Calculated properties

- amorphous Si<sub>42.86</sub>N<sub>57.14</sub>, antimony-for-silicon substitution, site average, Fermi energy at the valence band edge, μ_Sb from rhombohedral Sb, μ_Si from elemental Si: r2SCAN meta-GGA (remark: the same calculation in HSE06 failed its lab check in oxides; a learned potential made the glass) formation energy (charge +1) 4.46 eV, formation energy (charge 0) 5.38 eV, formation energy (charge -1) 6.33 eV
- CuAuSbTe in No. 166: r2SCAN meta-GGA permittivity at 633 nm (ε1) -12, permittivity at 633 nm (ε2) 12
- Zr<sub>4</sub>CN<sub>3</sub> in No. 221: r2SCAN meta-GGA shear modulus 171 GPa, Young's modulus 420 GPa
- ordered CdS<sub>0.25</sub>Te<sub>0.75</sub> in No. 121: HSEsol+SOC electron effective mass 0.10 electron masses
- NaAg<sub>2</sub>InCl<sub>6</sub> in No. 146, tin-for-indium substitution, substituted fraction x = 1/4: r2SCAN meta-GGA net spin moment of the cell 1 μB, largest spin moment on one atom 0.287 μB
- ordered Ba<sub>0.5</sub>Sr<sub>0.5</sub>Te in No. 123, -2% [001] uniaxial strain: WC energy relative to the unstrained cell 4.511 meV/atom, uniaxial stress, positive in tension -1.943 GPa
- NbMo<sub>2</sub>Se<sub>4</sub>Te<sub>2</sub> in No. 187, -0.8% [11-20] uniaxial strain: PBEsol+DMFT largest lasting moment of a d shell in the paramagnet 0.287 μB, largest instantaneous moment of a d shell 1.766 μB, mass enhancement of the quasiparticles 1.123
- ZnIrCl<sub>6</sub> in No. 5: r2SCAN meta-GGA mean field temperature 213 K, Curie Weiss temperature 213 K, magnon bandwidth 174 meV
- C<sub>12</sub>H<sub>26</sub>Cl<sub>4</sub>N<sub>2</sub>O<sub>2</sub>Pt in No. 2: r²SCAN+rVV10 shear modulus 4.6 GPa, Young's modulus 12.1 GPa, Poisson ratio 0.31, density 1.97 g/cm³, hydrostatic bulk modulus 10.1 GPa, universal anisotropy index 1.3
- YMn2AlO8B2 in Pc: r²SCAN+U electron effective mass 0.52 electron masses
- LiCeBi<sub>2</sub> in No. 129: r²SCAN+rVV10 mean Bader basin volume (Li) 3.8 Å³, mean Bader basin volume (Ce) 24.0 Å³, mean Bader basin volume (Bi) 40.9 Å³
- NbRhCoGa in I-4m2, Sn substituting for Ga, 12.5% Sn: AM05 density of states within about 0.4 eV of the Fermi level 0.645 states/eV per atom
- Zr<sub>3</sub>Ti<sub>3</sub>Ge<sub>2</sub>Si in No. 189: r2SCAN meta-GGA field gradient Vzz (Zr) -3.24 ×10²¹ V/m², field gradient's asymmetry (Zr) 0.52, quadrupole coupling size (Zr) 13.8 MHz, highest NQR line (Zr) 3.94 MHz, field gradient Vzz (Ti) 2.02 ×10²¹ V/m², field gradient's asymmetry (Ti) 0.81
- Pt(001)/Hf-terminated SrHfO<sub>3</sub>(010) stack: r²SCAN+rVV10 with HSE06 band edges electron barrier 3.24 eV
- BaGeSiS<sub>4</sub> in No. 11, lanthanum-for-barium substitution, at the defect's most favorable μ limit: r²SCAN+rVV10 with HSE06 band edges (remark: further charges may be stable) formation energy with Fermi level at valence band top (charge +1) -0.83 eV
- Ba<sub>2</sub>SiP<sub>4</sub>-oP56: r²SCAN+rVV10 formation energy -0.96 eV per atom
- Sr2Ca2As2O in I4/mmm: HSE06 hybrid DFT electronic permittivity 6.58, refractive index 2.57, birefringence 0.082, reflectance below the gap 0.193, electronic polarisability 26.4 Å³ per formula unit
- Y<sub>3</sub>AgIn<sub>3</sub>Ge<sub>2</sub> in No. 189: r2SCAN meta-GGA field gradient Vzz (Y) 1.79 ×10²¹ V/m², field gradient's asymmetry (Y) 0.02, field gradient Vzz (Ag) -4.12 ×10²¹ V/m², field gradient's asymmetry (Ag) 0.00, field gradient Vzz (In) -7.21 ×10²¹ V/m², field gradient's asymmetry (In) 0.23
- Ni<sub>2</sub>AuSi<sub>4</sub> in No. 166: r2SCAN meta-GGA interband ε2 (0.5 eV) 13, interband ε2 (0.75 eV) 13, interband ε2 (1 eV) 16, interband ε2 (1.25 eV) 14, interband ε2 (1.5 eV) 14, interband ε2 (2 eV) 17
- KDP-type H<sub>6</sub>AsNO<sub>4</sub>, tungsten-for-arsenic substitution, substituted fraction x = 1/4: AM05 (remark: doubtful: the cell's symmetry or starting geometry may have kept it from a lower structure) largest spin moment on one atom 0.000 μB
- La<sub>2</sub>Cu<sub>3</sub>Zn<sub>2</sub> in No. 12: r2SCAN meta-GGA width of hyperbolic range 0.00 eV, mean interband ε2 from 800 to 2500 nm 49
- Li<sub>3</sub>Y<sub>2</sub>ScTe<sub>6</sub> in No. 12: r²SCAN+rVV10 distance to the next valence band 0.00 eV
- NiCN<sub>2</sub> in No. 166, -4.5% biaxial strain in (0001), no Poisson relaxation: HSE06 hybrid DFT highest zone-centre vibration of the computed cell 2319 cm⁻¹
- Li2MgRuO4 in P2/m: r2SCAN meta-GGA mean Bader charge (Li) 0.91 e, mean Bader charge (Mg) 1.75 e, mean Bader charge (Ru) 1.76 e, mean Bader charge (O) -1.33 e